DFT results

formula & space group & method & remark & enthalpy of formation [eV/atom] \\
\hline
ScAg$_5$ & P4/mmm & rev-vdW-DF2 & doubtful: it includes the strain energy of another functional's geometry & -0.11 \\
Sr$_2$Rh$_5$Zn$_{12}$ & R$\bar{3}$m & r²SCAN & - & -0.34 \\
CsLiHgF$_6$ & P3m1 & PET-MAD-S 1.6 (machine-learned potential) & - & -1.91 \\
RuP2O7 & P-1 & r²SCAN & - & -1.94 \\
CsYbInSe$_3$ & Cmcm & r²SCAN+rVV10 & - & -1.48 \\
KNaC2N2 & C2/c & GGA-PBEsol & - & -0.18 \\
CsBrI6 & R-3m & DFT-LDA & - & -0.84 \\
K4Ac3PaSe8 & R-3m & r²SCAN+rVV10 & - & -1.94 \\